First-principles data

| Crystal | Symmetry | Theory | Result |
|---|---|---|---|
| Y2Pd3AgSi4 | P-4m2 | r2SCAN | second-order elastic constant C11 205 GPa; second-order elastic constant C12 78.7 GPa; second-order elastic constant C13 112 GPa; second-order elastic constant C33 197 GPa; second-order elastic constant C44 50.8 GPa; second-order elastic constant C66 42.4 GPa |
| Ho₂S₄Sr | Pnma | r2SCAN | second-order elastic constant C11 95.3 GPa; second-order elastic constant C12 36.8 GPa; second-order elastic constant C13 39.9 GPa; second-order elastic constant C22 136 GPa; second-order elastic constant C23 46.4 GPa; second-order elastic constant C33 127 GPa |
| Ag₈AlZn₂ | C2/m | r2SCAN | second-order elastic constant C44 49.4 GPa; second-order elastic constant C55 16.1 GPa; second-order elastic constant C66 50.3 GPa; second-order elastic constant C15 -15.2 GPa; second-order elastic constant C25 1.4 GPa; second-order elastic constant C35 11.1 GPa |
| CaCuRhSr | Amm2 | r2SCAN | second-order elastic constant C44 27.4 GPa; second-order elastic constant C55 23.3 GPa; second-order elastic constant C66 21.9 GPa |
| C₄NbZr₄ | I4/m | r2SCAN | second-order elastic constant C11 391 GPa; second-order elastic constant C12 85.3 GPa; second-order elastic constant C13 116 GPa; second-order elastic constant C33 365 GPa; second-order elastic constant C44 110 GPa; second-order elastic constant C66 153 GPa |
| CaIrRhSi₂ | I-4m2 | r2SCAN | second-order elastic constant C11 282 GPa; second-order elastic constant C12 114 GPa; second-order elastic constant C13 73.6 GPa; second-order elastic constant C33 211 GPa; second-order elastic constant C44 83.5 GPa; second-order elastic constant C66 134 GPa |
| SrNi2TeO6 | R3 | r²SCAN+U | second-order elastic constant C11 235 GPa; second-order elastic constant C12 119 GPa; second-order elastic constant C13 81.8 GPa; second-order elastic constant C33 212 GPa; second-order elastic constant C44 59.4 GPa; second-order elastic constant C14 -0.3 GPa |
| Cs2TlPaS4 | P2/m | r²SCAN+rVV10 | second-order elastic constant C44 21.4 GPa; second-order elastic constant C55 12.7 GPa; second-order elastic constant C66 18.9 GPa; second-order elastic constant C15 0.3 GPa; second-order elastic constant C25 7.5 GPa; second-order elastic constant C35 -1.7 GPa |
| Ge₂Ir₂La | P4/nmm | r2SCAN | second-order elastic constant C11 229 GPa; second-order elastic constant C12 130 GPa; second-order elastic constant C13 124 GPa; second-order elastic constant C33 245 GPa; second-order elastic constant C44 67.5 GPa; second-order elastic constant C66 46.4 GPa |
| Rh₄Sc₅Zn | P4/mmm | r2SCAN | second-order elastic constant C11 225 GPa; second-order elastic constant C12 88.2 GPa; second-order elastic constant C13 86.6 GPa; second-order elastic constant C33 199 GPa; second-order elastic constant C44 59.2 GPa; second-order elastic constant C66 57.8 GPa |
| Ag₂BaCuF₆ | P2₁/c | r2SCAN | second-order elastic constant C11 85.8 GPa; second-order elastic constant C12 62.5 GPa; second-order elastic constant C13 45.9 GPa; second-order elastic constant C22 95.2 GPa; second-order elastic constant C23 42.2 GPa; second-order elastic constant C33 60.6 GPa |
| Au₂NiSc | I-4m2 | r2SCAN | second-order elastic constant C11 193 GPa; second-order elastic constant C12 141 GPa; second-order elastic constant C13 115 GPa; second-order elastic constant C33 222 GPa; second-order elastic constant C44 72.2 GPa; second-order elastic constant C66 81.7 GPa |